Calculations on LiGe [I41/amd] with r2SCAN yield a volume of the conventional unit cell of 126.8 Å³, a number of atoms in the cell of 8 and a volume per atom of 15.85 Å³.
Calculations on beta-Sn with r2SCAN yield a volume of the conventional unit cell (4 atoms) of 110.3 Å³ and a volume per atom of 27.56 Å³.
Calculations on Cs2PdI6 [I4/mmm] with r2SCAN+rVV10 yield a volume of the conventional unit cell (Z = 2) of 729.0 Å³ and a volume per atom of 40.50 Å³.
Calculations on Ca₂LaNaSe₄ [No. 65] with PBEsol yield a volume of the conventional unit cell (16 atoms) of 423.2 Å³.
Calculations on ordered Mg₀.₅Cd₀.₅S [No. 166] with SevenNet-0 (machine-learned potential) yield a volume of the conventional unit cell (hexagonal axes, 12 atoms) of 301.2 Å³.
Calculations on rocksaline MgWN₂ with PBEsol yield a volume of the conventional unit cell of 76.99 Å³ and a number of formula units Z of 2.
With SevenNet-0+D3(BJ) (machine-learned potential), we obtain for In₄Se₃S [No. 156] a volume of the conventional unit cell of 231.4 Å³, a number of formula units Z of 1 and a volume per atom of 28.92 Å³.
With rVV10, we obtain for C₂₀H₂₈O₄ [No. 2] (remark: doubtful: the cell isn't fully relaxed) a volume of the conventional unit cell (Z = 1) of 422.7 Å³.
Calculations on AuAgO₈Br₂ [No. 160] with PBE+D3(BJ) yield a volume of the conventional unit cell (hexagonal axes, Z = 3) of 937.9 Å³.
Calculations on Hg₆S₂SeTe₃ [No. 8] with Stillinger-Weber (force field) yield a volume of the conventional unit cell of 711.3 Å³ and a number of atoms in the cell of 24.
With PET-OMat-S (machine-learned potential), we obtain for Ni9Al2Ga [P4/mmm] a volume of the conventional unit cell (Z = 1) of 135.5 Å³.
With r2SCAN+rVV10, we obtain for Au₂TcCl₆ [No. 2] a volume of the conventional unit cell (Z = 1) of 215.5 Å³ and a volume per atom of 23.95 Å³.
Calculations on Cr₂SbAsO₆ [No. 146] with r2SCAN yield a volume of the conventional unit cell (hexagonal axes) of 430.5 Å³ and a number of atoms in the cell of 30.
With PBEsol, we obtain for LaTiGe₂ [No. 63] a volume of the conventional unit cell (16 atoms) of 336.1 Å³.
Calculations on Rb3GeTe3 [C2/c] with r2SCAN+rVV10 yield a volume of the conventional unit cell of 2223 Å³ and a number of atoms in the cell of 56.
With r2SCAN+U+rVV10, we obtain for Mn2SiO3(OH)2·H2O [Pca21] a volume of the conventional unit cell of 484.1 Å³, a number of formula units Z of 4 and a volume per atom of 9.310 Å³.
Calculations on Ta₅WMn₄ [No. 123] with SevenNet-l3i5 (machine-learned potential) yield a volume of the conventional unit cell (Z = 1) of 151.2 Å³.
With r2SCAN+rVV10, we obtain for half-Heusler HfNiSn a volume of the conventional unit cell (Z = 4) of 222.1 Å³ and a volume per atom of 18.51 Å³.
Calculations on BaIn₄As₂ [No. 12] with PBEsol yield a volume of the conventional unit cell (14 atoms) of 383.8 Å³.
Calculations on YSc2Pd3 [P4/mmm] with r2SCAN yield a volume of the conventional unit cell of 114.1 Å³ and a number of formula units Z of 1.
Calculations on RbCrS₂ [No. 160] with r2SCAN yield a volume of the conventional unit cell (hexagonal axes, 12 atoms) of 259.9 Å³.
Calculations on RbCrVF6 [Imma] with r2SCAN yield a volume of the conventional unit cell of 551.9 Å³, a number of atoms in the cell of 36 and a volume per atom of 15.33 Å³.
With PBE, we obtain for Sr₄Te₃Se [No. 221] a volume of the conventional unit cell of 291.5 Å³, a number of formula units Z of 1 and a volume per atom of 36.43 Å³.
Calculations on BaAgO₂ [No. 123] with OFR2 yield a volume of the conventional unit cell (Z = 1) of 65.34 Å³.